{"compound": "CaLa5Al3", "space_group": "P63/mcm", "method": "r²SCAN", "small-sphere absorption in water over the 400–700 nm range [μm²/μm³]": 18, "small-sphere absorption in water over the 700–1350 nm range [μm²/μm³]": 4.4}
{"compound": "Na2CaCu2Si2Se6", "space_group": "C2", "method": "HSE06", "calculated minimum direct band gap [eV]": 3.01, "bandgap calculated with spin–orbit coupling (SOC) [eV]": 2.91}
{"compound": "CuGe2Sb2", "space_group": "P-3m1", "method": "r²SCAN+rVV10", "ΔEf [eV atom⁻¹]": 0.04}
{"compound": "Nb3Mo5", "space_group": "Imm2", "method": "r²SCAN", "interband contribution to ε2 at 0.5 eV": 77, "interband contribution to ε2 at 0.75 eV": 47, "interband contribution to ε2 at 1 eV": 39, "interband contribution to ε2 at 1.25 eV": 37, "interband contribution to ε2 at 1.5 eV": 33, "interband contribution to ε2 at 2 eV": 28}
{"compound": "K3AuGe4", "space_group": "Pmmn", "method": "r²SCAN shifted to the HSE06 gap", "long-wavelength refractive index": 3.13, "high-frequency dielectric constant": 9.77, "refractive index at a wavelength of 589 nm": 3.49, "birefringence Δn at long wavelengths": 1.093, "birefringence at 589 nm": 0.734, "lowest photon energy with direct absorption coefficient α_dir ≥ 1 μm⁻¹ [eV]": 1.52}
{"compound": "Cs2AuSb", "space_group": "Cmcm", "method": "PBEsol", "calculated bandgap energy [eV]": 1.03}
{"compound": "FeN2", "space_group": "Pnnm", "method": "r²SCAN", "E-modulus [GPa]": 367}
{"compound": "Sc2CuN", "space_group": "P4/mmm", "system": "spin-orbit: if heavy", "method": "r²SCAN", "r2SCAN square-wire resistivity ρ (w = 8 nm, T = 300 K, any SOC correction included) [micro-ohm cm]": 27.4}
{"compound": "AgCuGa2Te3S", "space_group": "Cm", "system": "+1.5% biaxial strain parallel to (001)", "method": "r²SCAN", "minimum optical phonon frequency ω_min at the Γ point (imaginary modes negative) [cm⁻¹]": 44.66}
{"compound": "Ca3BN3", "space_group": "P4/mmm", "system": "B-site vacancy, growth conditions giving the lowest defect formation energy", "method": "r²SCAN with HSE06 band edges", "E_form at the VBM (q = 0) [eV]": 2.30, "E_form at the VBM (q = -2) [eV]": 3.78, "E_form at the VBM (q = -3) [eV]": 4.95}
{"compound": "Li4GeTeSe3", "space_group": "Pmn21", "method": "HSE06", "calculated minimum direct band gap [eV]": 2.53, "bandgap calculated with spin–orbit coupling (SOC) [eV]": 2.39}
{"compound": "BiAuOTe", "space_group": "P4/nmm", "method": "r²SCAN", "conduction-band effective mass parallel to the ab plane [m0]": 0.13, "effective electron mass in the c direction [m0]": 2.5}
{"compound": "InSn", "space_group": "P63/mmc", "method": "HSE06", "N(E) within ~0.2 eV of EF [states/eV per atom]": 0.419}
{"compound": "CaAlGe", "space_group": "P63/mmc", "method": "r²SCAN", "G-modulus [GPa]": 39.5, "E-modulus [GPa]": 95.2, "ν": 0.21, "crystallographic density Dx [g/cc]": 3.44, "bulk modulus [GPa]": 48.6, "universal anisotropy index A^U": 0.67}
{"compound": "Sr2Mg3", "space_group": "Cmce", "method": "r²SCAN", "first-neighbor distance r(Mg–Mg) [Å]": 3.05, "NN Sr–Mg separation [Å]": 3.66}
{"compound": "CsCl-type rubidium chloride", "system": "T = 300 K", "method": "r²SCAN+rVV10", "phonon frequency below which 50% of the heat is carried for a grain size of 100 nm [cm⁻¹]": 59, "phonon frequency below which 90% of the heat is carried for a grain size of 100 nm [cm⁻¹]": 114}
{"compound": "Th3S3H3IBr2", "space_group": "Cm", "method": "SevenNet-0+D3(BJ) (machine-learned potential)", "remark": "doubtful: it relaxed to a cell whose proportions differ from the given one's by over 8%", "minimum optical phonon frequency ω_min at the Γ point (imaginary modes negative) [cm⁻¹]": 46.78}
{"compound": "ScSbTe3", "space_group": "Pnma", "system": "Sc-site vacancy", "method": "HSE06", "E(-/+) - E_VBM [eV]": 0.41, "E_CBM - E(-/+) [eV]": 0.74, "E(3-/-) - E_VBM [eV]": 0.69, "E_CBM - E(3-/-) [eV]": 0.46}
{"compound": "La5Y3As8", "space_group": "R-3m", "method": "HSE06", "calculated bandgap energy [eV]": 0.00}
{"compound": "BaSr2CaSb2O", "space_group": "I4mm", "system": "T = 300 K", "method": "r²SCAN+rVV10", "median speed of the phonons responsible for heat conduction along the easiest heat-flow direction [km s⁻¹]": 1.7, "median τph (heat carriers, highest-κ direction) [ps]": 8.9}
{"compound": "Rb2TeS2", "space_group": "Cmc21", "method": "r²SCAN with spin–orbit coupling", "spin splitting of the valence band [meV]": 0.00, "spin-splitting energy ΔE (CB) [meV]": 17, "spin-splitting parameter α of the conduction band [eV Å]": 0.56}
{"compound": "Hf15SiO32", "space_group": "P1", "method": "r²SCAN", "convex hull distance ΔE_hull [meV atom⁻¹]": 51, "cohesive energy Ec [eV atom⁻¹]": 7.69, "crystallographic density Dx [g/cc]": 9.74, "ΔHf (incl. SOC) [eV atom⁻¹]": -3.702, "cohesion energy calculated with SO coupling [eV atom⁻¹]": 7.57}
{"compound": "Pd2Pt3B2", "space_group": "C2/m", "method": "r²SCAN", "unscreened free-electron (Drude) plasma energy [eV]": 5.12, "lowest of the three principal unscreened plasma energies [eV]": 4.70, "lowest plasmon energy [eV]": 21.68, "−ε1/ε2 at 633 nm": 0.27, "fraction of incident sunlight absorbed by an opaque specimen [%]": 39, "visible light transmission (VLT) through a 10 nm film [%]": 29}
{"compound": "NaSnClF2", "space_group": "P21/m", "method": "r²SCAN", "r2SCAN band gap without spin-orbit coupling [eV]": 3.90}
{"compound": "Tl2MoBr4Cl2", "space_group": "C2/m", "method": "r²SCAN+U+rVV10", "principal EFG component Vzz at the Tl site [×10²¹ V/m²]": 1.19, "EFG asymmetry parameter η at the Tl site": 0.99, "principal EFG component Vzz at the Mo site [×10²¹ V/m²]": -10.8, "EFG asymmetry parameter η at the Mo site": 0.52, "magnitude of the Mo quadrupole coupling constant [MHz]": 5.72, "highest ν_NQR(Mo) [MHz]": 1.64}
{"compound": "KNaBeBr4", "space_group": "P21/m", "method": "r²SCAN+rVV10", "principal EFG component Vzz at the K site [×10²¹ V/m²]": -0.76, "EFG asymmetry parameter η at the K site": 0.33, "magnitude of the K quadrupole coupling constant [MHz]": 1.11, "highest ν_NQR(K) [MHz]": 0.565, "principal EFG component Vzz at the Na site [×10²¹ V/m²]": 0.39, "EFG asymmetry parameter η at the Na site": 0.58}
{"compound": "KPd2O3", "space_group": "R-3m", "system": "electrons", "method": "HSE06 with spin–orbit coupling", "S at carrier concentration 1e+18 cm⁻³ and T = 900 K [μV K⁻¹]": -812, "S at carrier concentration 1e+19 cm⁻³ and T = 900 K [μV K⁻¹]": -616, "S at carrier concentration 1e+20 cm⁻³ and T = 900 K [μV K⁻¹]": -417, "S at carrier concentration 1e+21 cm⁻³ and T = 900 K [μV K⁻¹]": -217}
{"compound": "HgBe2Br6", "space_group": "C2/c", "method": "r²SCAN+rVV10", "convex hull distance ΔE_hull [meV atom⁻¹]": 22, "cohesive energy Ec [eV atom⁻¹]": 2.85, "crystallographic density Dx [g/cc]": 4.76, "ΔHf (incl. SOC) [eV atom⁻¹]": -0.913}
{"compound": "MgSn3Br2Cl6", "space_group": "C2/m", "method": "r²SCAN+rVV10", "electron m* at 10° relative to [10−1] [m0]": 0.43, "conduction-band effective mass along b [m0]": 0.82, "electron m* at 32° relative to [101] [m0]": 2.7}
{"compound": "Al4TiO8", "space_group": "C2/m", "method": "r²SCAN", "aluminum phonon band centre [cm⁻¹]": 443, "titanium phonon band centre [cm⁻¹]": 316, "oxygen phonon band centre [cm⁻¹]": 511}
{"compound": "Cu2AlBSe4", "space_group": "I-4", "system": "electrons", "method": "r²SCAN with spin–orbit coupling", "S at carrier concentration 1e+18 cm⁻³ and T = 600 K [μV K⁻¹]": -488, "S at carrier concentration 1e+19 cm⁻³ and T = 600 K [μV K⁻¹]": -312, "S at carrier concentration 1e+20 cm⁻³ and T = 600 K [μV K⁻¹]": -198, "S at carrier concentration 1e+21 cm⁻³ and T = 600 K [μV K⁻¹]": -104}
{"compound": "defect chalcopyrite cadmium thiogallate", "method": "PBEsol", "ΔEf [eV atom⁻¹]": -0.70}